{"compound": "Y4SnSb2Se", "space_group": "P2/m", "method": "r²SCAN+rVV10", "unit cell volume [Å³]": 226.4, "number of atoms in the cell": 8, "volume per atom [Å³]": 28.30}
{"compound": "Sr2Sb2O2S3", "space_group": "C2/m, monoclinic", "method": "BEEF-vdW", "volume of the unit cell [Å³]": 410.7, "number of atoms in the cell": 18}
{"compound": "Cu3InTe4", "space_group": "P-4m2, tetragonal", "method": "r²SCAN+rVV10", "unit cell volume [Å³]": 216.3, "number of atoms in the cell": 8}
{"compound": "Rb2Hg(HF2)F4", "space_group": "C2/m, monoclinic", "method": "r2SCAN", "unit-cell volume (20 atoms) [Å³]": 327.6}